Calculated properties

formula  space group  case  method  formation energy with Fermi level at valence band top (charge +1) [eV]  formation energy with Fermi level at valence band top (charge 0) [eV]
Ag1 As1 Cu2 S4  I-42m  Sr-on-Ag substitution (Sr(Ag)), optimal growth conditions for forming the defect  r²SCAN with HSE06 band edges  0.84  2.03